Computed values

At the r2SCAN meta-GGA level, KPb₂CuF₈ (space group P-1) shows an E_hull of 98 meV/atom, an E_coh of 3.77 eV atom⁻¹, a ρ of 5.53 g/cm3 and a DFT+SOC formation energy of -2.260 eV atom⁻¹.

At the HISS level, La₄RuIrAg₂ (space group Pm) shows a calculated energy gap of 0.00 eV.

According to r2SCAN meta-GGA, Be6TiGe2O12 (space group P-1) has a calculated energy gap of 4.51 eV.

According to r2SCAN meta-GGA, Ta₂WRe₄Al (114) (space group I4/mmm) has a surface energy σ of 3.23 J m⁻².